First-principles data

Within r2SCAN, orthorhombic Sc2S3 (space group Fddd) is found to have a volume of the conventional unit cell of 1708 Å³ and a number of formula units Z of 16.
Within r2SCAN, monoclinic Mn4Lu4B13C3 (space group Pm) is found to have a volume of the conventional unit cell (24 atoms) of 217.7 Å³.
rhombohedral BaSb2Te4 (space group R-3m) was studied in HSEsol, where its volume of the conventional unit cell (hexagonal axes) equals 720.5 Å³, its number of formula units Z equals 3 and its volume per atom equals 34.31 Å³.
SrPdSi (space group P213) was studied in r2SCAN, where its volume of the conventional unit cell (12 atoms) equals 278.2 Å³.
Ca2MgSi2O7 (space group P-421m) was studied in SCAN, where its volume of the conventional unit cell (Z = 2) equals 302.4 Å³.
Within PBEsol, trigonal GaSrGe (space group P3m1) is found to have a volume of the conventional unit cell (Z = 1) of 72.75 Å³ and a volume per atom of 24.25 Å³.
Within HSE06, rhombohedral Pd8Zr3La3 (space group R3) is found to have a volume of the conventional unit cell (hexagonal axes, Z = 3) of 871.3 Å³.
orthorhombic Zn3K2Se4 (space group Ibam) was studied in r2SCAN, where its volume of the conventional unit cell (36 atoms) equals 928.1 Å³.
orthorhombic Hg2MgS3 (space group Pmn2_1) was studied in PBEsol, where its volume of the conventional unit cell equals 293.4 Å³, its number of atoms in the cell equals 12 and its volume per atom equals 24.45 Å³.
Within BEEF-vdW, orthorhombic FeOCl (space group Pmmn) is found to have a volume of the conventional unit cell of 105.0 Å³ and a number of formula units Z of 2.
rhombohedral Mg2SSe (space group R3m) was studied in PW91, where its volume of the conventional unit cell (hexagonal axes) equals 305.4 Å³ and its number of formula units Z equals 3.
cubic Mg2GeSe4 (space group Fd-3m) was studied in HSE06, where its volume of the conventional unit cell equals 1278 Å³ and its number of formula units Z equals 8.
hexagonal YSH (space group P-6m2) was studied in SCAN+rVV10, where its volume of the conventional unit cell equals 45.03 Å³ and its number of formula units Z equals 1.
Within PET-OMat-S (machine-learned potential), CuNiO2 (space group Pmmm) is found to have a volume of the conventional unit cell of 129.8 Å³ and a number of atoms in the cell of 12.
monoclinic Mn3WB4 (space group Cm) was studied in r2SCAN, where its volume of the conventional unit cell equals 145.8 Å³, its number of formula units Z equals 2 and its volume per atom equals 9.110 Å³.
ZnBi2SnO6 (space group R3) was studied in SevenNet-0 (machine-learned potential), where its volume of the conventional unit cell (hexagonal axes) equals 419.8 Å³ and its number of formula units Z equals 3.
Within LDA, cubic HfRaO3 (space group Pm-3m) is found to have a volume of the conventional unit cell (Z = 1) of 71.78 Å³.
CdAs2 (space group I4122) was studied in r2SCAN, where its volume of the conventional unit cell equals 305.1 Å³, its number of formula units Z equals 4 and its volume per atom equals 25.42 Å³.
orthorhombic Cu2Rb4SbP (space group Amm2) was studied in r²SCAN+rVV10, where its volume of the conventional unit cell equals 510.6 Å³, its number of formula units Z equals 2 and its volume per atom equals 31.91 Å³.
Sr2Al2SnSi (space group Imm2) was studied in r2SCAN, where its volume of the conventional unit cell equals 325.3 Å³ and its number of atoms in the cell equals 12.
cubic MoSCl (space group F-43m) was studied in r²SCAN+rVV10, where its volume of the conventional unit cell (48 atoms) equals 911.5 Å³.
LaLuTa2O8 (space group C2) was studied in PBEsol, where its volume of the conventional unit cell equals 302.6 Å³ and its number of atoms in the cell equals 24.
Within MEAM (force field), B11 AgZr is found to have a volume of the conventional unit cell of 79.85 Å³, a number of atoms in the cell of 4 and a volume per atom of 19.96 Å³.
monoclinic W2BeS7 (space group C2) was studied in r²SCAN+rVV10, where its volume of the conventional unit cell (Z = 2) equals 545.0 Å³.